Computed values

compound; symmetry; method; result
Bi2 Cl9 Rb3; P321; r²SCAN+rVV10 shifted to the HSE06 gap; "refractive index at long wavelengths 1.88; electronic permittivity 3.52; refractive index at 589 nm 1.95; birefringence at long wavelengths 0.003; birefringence at 589 nm 0.006; Abbe number 17"
Ce2 Na3 Np1 Te6; C2/m; r²SCAN+rVV10 shifted to the HSE06 gap; "refractive index at long wavelengths 2.50; electronic permittivity 6.23; refractive index at 589 nm 2.76; birefringence at long wavelengths 0.194; birefringence at 589 nm 0.337; onset of direct absorption at 1 per μm 2.06 eV"